Q: What does r2SCAN+rVV10 give for Rb2LiBaBr5 (space group Cmc21, no. 36)?
A: The formation enthalpy is -2.08 eV per atom.